DFT results

Formula	Symmetry	Theory	Result
ilmenite-type NbLiO3	-	PET-OMat-S (machine-learned potential)	unit cell volume (hexagonal axes) 348.5 Å³; number of atoms in the cell 30; volume per atom 11.62 Å³
B20 RhSi	#198	PBEsol	unit cell volume (8 atoms) 102.0 Å³